DFT results

## a-O0.6667Zr0.3333, Ti_{i} defect, mean across sites
HSE06 results
remark: this method missed its lab check; a learned potential made the glass
vertical CTL (+4 → +3) vs. VBM: 3.89 eV
+4 → +3 charge transition level below the conduction band bottom, atoms fixed in the relaxed structure of charge state +4: 1.32 eV
vertical CTL (+3 → +4) vs. VBM: 1.58 eV
+3 → +4 charge transition level below the conduction band bottom, atoms fixed in the relaxed structure of charge state +3: 3.62 eV
vertical CTL (+2 → +3) vs. VBM: 2.73 eV
+2 → +3 charge transition level below the conduction band bottom, atoms fixed in the relaxed structure of charge state +2: 2.48 eV

## a-O0.6667Zr0.1667Si0.1667, holes trapped by the film itself, mean across sites
HSE06 results
remark: this method missed its lab check; a learned potential made the glass
vertical CTL (+1 → 0) vs. VBM: 2.72 eV
+1 → 0 charge transition level below the conduction band bottom, atoms fixed in the relaxed structure of charge state +1: 2.84 eV

## amorphous La2Hf2O7, holes trapped by the film itself, mean over sites
HSE06 results
remark: this method missed its lab check; a learned potential made the glass
vertical CTL (+1 → 0) vs. VBM: 2.45 eV
+1 → 0 charge transition level below the conduction band bottom, atoms fixed in the relaxed structure of charge state +1: 2.88 eV

## amorphous Al3O3N, Si on Al's site, mean over sites
HSE06 results
remark: this method missed its lab check in oxides; a learned potential made the glass; only 1 of 6 sites gave a value
vertical CTL (0 → -1) vs. VBM: 4.97 eV
0 → -1 charge transition level below the conduction band bottom, atoms fixed in the relaxed structure of charge state 0: -0.08 eV

## a-O0.6667Hf0.1667Si0.1667, C_{i} defect, mean across sites
HSE06 results
remark: this method missed its lab check; a learned potential made the glass
vertical CTL (-2 → -1) vs. VBM: 2.42 eV
-2 → -1 charge transition level below the conduction band bottom, atoms fixed in the relaxed structure of charge state -2: 3.52 eV
vertical CTL (-3 → -2) vs. VBM: 2.46 eV
-3 → -2 charge transition level below the conduction band bottom, atoms fixed in the relaxed structure of charge state -3: 3.48 eV

## a-O0.6Sc0.4, Cl_{i} defect, mean across sites
HSE06 results
remark: this method missed its lab check; a learned potential made the glass; only 2 of 6 sites gave a value
vertical CTL (-1 → 0) vs. VBM: 0.13 eV
-1 → 0 charge transition level below the conduction band bottom, atoms fixed in the relaxed structure of charge state -1: 5.32 eV

## amorphous Hf2Si2O5N2, W on Hf's site, mean over sites
HSE06 results
remark: this method missed its lab check in oxides; a learned potential made the glass
vertical CTL (0 → +1) vs. VBM: 1.64 eV
0 → +1 charge transition level below the conduction band bottom, atoms fixed in the relaxed structure of charge state 0: 2.74 eV
vertical CTL (-1 → 0) vs. VBM: 2.59 eV
-1 → 0 charge transition level below the conduction band bottom, atoms fixed in the relaxed structure of charge state -1: 1.80 eV

## a-O0.4545Si0.3636N0.1818, Cu_{i} defect, mean across sites
HSE06 results
remark: this method missed its lab check in oxides; a learned potential made the glass; HSE06 spreads holes too much in silica; only 3 of 6 sites gave a value; often inside a band
vertical CTL (+1 → +2) vs. VBM: -1.31 eV
+1 → +2 charge transition level below the conduction band bottom, atoms fixed in the relaxed structure of charge state +1: 6.59 eV

## a-O0.6Al0.4, Ag_{i} defect, mean across sites
HSE06 results
remark: this method missed its lab check; a learned potential made the glass; often inside a band
vertical CTL (0 → -1) vs. VBM: 5.44 eV
0 → -1 charge transition level below the conduction band bottom, atoms fixed in the relaxed structure of charge state 0: 0.03 eV